First-principles data

- trigonal Co2Ni2Cu (space group P-3m1, No. 164): PET-OMat-S (machine-learned potential) bulk modulus K 173 GPa
- tetragonal CaAlSi (space group I4_1md, No. 109), (110) slab, 13.4 Å thick film: rVV10 vacuum work function 3.78 eV
- hexagonal La3Mg3PdIn2 (space group P-62m, No. 189): r²SCAN number of 5s electrons per indium atom in filled states 1.3, indium 5s band centre (filled states only, Fermi level at zero) -5.26 eV, number of 5p electrons per indium atom in filled states 2.7, indium 5p band centre (filled states only, Fermi level at zero) -1.15 eV
- tetragonal Mn6FeIr (space group P4/mmm, No. 123): r²SCAN electric field gradient Vzz at Fe -7.43 ×10²¹ V/m², η of the EFG at Fe 0.09